DFT results

## Ti3RuPd2 (P4/mmm)
DFT-r2SCAN results
main component V_zz of the EFG tensor at Ru: 2.28 ×10²¹ V/m²
Ru quadrupolar asymmetry parameter η_Q: 0.00
magnitude of the Ru quadrupole coupling constant: 25.3 MHz
max. NQR freq. (Ru): 7.59 MHz
main component V_zz of the EFG tensor at Pd: -1.29 ×10²¹ V/m²
Pd quadrupolar asymmetry parameter η_Q: 0.00

## triclinic C25H31O2Rh (No. 1)
r2SCAN+rVV10 results
elastic constant C44: 10.2 GPa
elastic constant C55: 4.8 GPa
elastic constant C66: 9.8 GPa
elastic constant C14: 1.9 GPa
elastic constant C15: -1.4 GPa
elastic constant C16: -2.9 GPa

## tetragonal Y2CuO4 (No. 139)
DFT-r2SCAN results
ΔH_f: -2.95 eV atom⁻¹

## trigonal YRhTeO6 (No. 163)
DFT-r2SCAN results
one-dimensional r.m.s. amplitude of vibration of yttrium atoms at 298 K: 0.067 Å
one-dimensional r.m.s. amplitude of vibration of rhodium atoms at 298 K: 0.055 Å
one-dimensional r.m.s. amplitude of vibration of tellurium atoms at 298 K: 0.055 Å
one-dimensional r.m.s. amplitude of vibration of oxygen atoms at 298 K: 0.077 Å